First-principles data

ZnCsCl3 (C2/m, no. 12) was studied in r²SCAN+rVV10, where its Cs-site Vzz equals 4.49 ×10²¹ V/m², its EFG asymmetry parameter η at the Cs site equals 0.72, its abs(CQ) for Cs equals 0.373 MHz, its highest zero-field quadrupole resonance frequency of the Cs nuclei equals 0.075 MHz, its Zn-site Vzz equals 4.52 ×10²¹ V/m² and its EFG asymmetry parameter η at the Zn site equals 0.70.
Within r2SCAN meta-GGA, Lu2Pd2In (P4/mbm) is found to have an occupation n_5d per Lu atom of 2.0, an occupied Lu 5d band center relative to the Fermi level of -2.65 eV, an occupation n_4f per Lu atom of 14, an occupied Lu 4f band center relative to the Fermi level of -5.08 eV, an occupation n_4d per Pd atom of 9.3 and an occupied Pd 4d band center relative to the Fermi level of -3.52 eV.
ZnFeY4 (C2/c, no. 15) was studied in r2SCAN meta-GGA (remark: metallic, and in good metals electrons carry most of the heat), where its bulk modulus divided by modulus of rigidity equals 2.41, its speed of sound (longitudinal) equals 3.79 km s⁻¹, its vt equals 1.96 km s⁻¹, its Debye sound velocity vD equals 2.19 km s⁻¹, its Debye temperature TD equals 220 K and its κ_min equals 0.49 W/(m·K).
AgCa2N (Cmcm, no. 63) was studied in r2SCAN meta-GGA, where its bulk modulus equals 55 GPa.
Ga2AuCuTe4 (I-42m, no. 121) was studied in r²SCAN+rVV10, where its real permittivity ε′ at 633 nm equals 9.5 and its imaginary part of the dielectric constant at a wavelength of 633 nm equals 5.6.
Within r²SCAN+rVV10, GeAsSe (Pnna, no. 52) (at 600 kelvin) is found to have a cutoff frequency for 50% of the phonon heat transport of 34 cm⁻¹ and a cutoff frequency for 90% of the phonon heat transport of 108 cm⁻¹.
Within PBEsol on HSE06 bands+SOC, MgZnSe2 (P-4m2) is found to have a mean mobility of electrons over crystal directions at 300 K of 441.3 cm²/Vs, an electron mobility perpendicular to the c axis at 300 K of 442.6 cm²/Vs, an electron mobility (∥ c, 300 K) of 438.6 cm²/Vs, a μh (300 K, directional average) of 30.46 cm²/Vs, a hole mobility in the ab plane at 300 K of 30.98 cm²/Vs and a hole mobility along the c axis at 300 K of 29.41 cm²/Vs.
PbOsF6 (P-1) was studied in r²SCAN shifted to the HSE06 gap, where its refractive index at 589 nm in a direction 27° from the a axis equals 1.70, its refractive index at 589 nm at 17° to the c axis equals 1.76 and its refractive index at 589 nm in a direction 15° from the b axis equals 1.81.